DFT results

crystal & space group & system & method & remark & MAE (positive for easy axis) [meV/atom] & MCA energy density (+ easy axis, − easy plane) [MJ/m³] & local orbital moment on the most magnetic species [μB] \\
\hline
Mn3Si & P63/mmc, #194 & cell parameters taken from Mn3Ge & DFT (LDA) & doubtful & -0.085 & -1.234 & 0.010 \\